{"formula": "FrPaAs2", "sg": "R-3m", "xc": "r2SCAN+rVV10 shifted to the HSE06 gap", "refractive index n (λ → ∞)": 3.06, "ion-clamped dielectric constant": 9.39, "n at 589 nm": 4.99, "double refraction at long wavelengths": 0.534, "birefringence at a wavelength of 589 nm": 2.243, "direct optical absorption onset E_onset at 1 μm⁻¹ [eV]": 1.88}
{"formula": "usovite-type Ba2CaCuV2F14", "xc": "r2SCAN+U", "principal component of the electric field gradient at the barium site [×10²¹ V/m²]": 4.74, "asymmetry parameter η of the Ba EFG tensor": 0.45, "absolute value of the nuclear quadrupole coupling constant of barium [MHz]": 27.0, "highest zero-field quadrupole resonance frequency of the Ba nuclei [MHz]": 14.0, "principal component of the electric field gradient at the calcium site [×10²¹ V/m²]": 2.34, "asymmetry parameter η of the Ca EFG tensor": 0.77}
{"formula": "Ta2RhAu", "sg": "P4/mmm", "xc": "r2SCAN", "ε″ (interband, 0.5 eV)": 75, "ε″ (interband, 0.75 eV)": 46, "ε″ (interband, 1 eV)": 34, "ε″ (interband, 1.25 eV)": 31, "ε″ (interband, 1.5 eV)": 25, "ε″ (interband, 2 eV)": 24}
{"formula": "Cs3LiU2S6", "sg": "C2/m", "xc": "r2SCAN+rVV10", "magnetisation μ0M [T]": 0.14, "degree of spin polarisation at the Fermi energy [%]": 100}